Calculated properties

With r2SCAN+D3(BJ), we obtain for a two-dimensional crystal of Ta₂Se in P4/nmm (1 layer) an energy of cleavage of 0.8 J m-2.
Calculations on a two-dimensional crystal of Sn₂HfSiO₆ in R3 (2 layers) with rVV10 yield an energy of cleavage of 0.4 J m-2.
Calculations on a two-dimensional crystal of Sn₂PtSe₆ in P-31m (2 layers) with rVV10 yield an energy of cleavage of 0.4 J m-2.
With rVV10, we obtain for a sheet of W4MoS6Te4 in Cm (1 layer) an energy of cleavage of 0.4 J m-2.
With rVV10, we obtain for a two-dimensional crystal of Al₂S₂Se in C2/m (4 layers) an energy of cleavage of 0.3 J m-2.
With r2SCAN+D3(BJ)+SOC, we obtain for a two-dimensional crystal of Bi₅SbS₃Te₆ in Cm (1 layer) an energy of cleavage of 0.3 J m-2.
Calculations on a two-dimensional crystal of ordered InSe₀.₇₅S₀.₂₅ in Pm (1 layer) with r2SCAN+D3(BJ) yield an energy of cleavage of 0.3 J m-2.
With rVV10, we obtain for a two-dimensional crystal of As₂Se₃ in P-3m1 (1 layer) an energy of cleavage of 0.4 J m-2.
With r2SCAN+D3(BJ), we obtain for a two-dimensional crystal of SnSSe in C2/c (3 layers) an energy of cleavage of 0.3 J m-2.
Calculations on a sheet of At in Cmce (2 layers) with r2SCAN+D3(BJ) yield an energy of cleavage of 0.2 J m-2.
With r2SCAN+rVV10, we obtain for a two-dimensional crystal of FeNiSe₄ in C2/m (2 layers) an energy of cleavage of 0.5 J m-2.
Calculations on a two-dimensional crystal of At₂Br in C2 (3 layers) with DFT-LDA yield an energy of cleavage of 0.2 J m-2.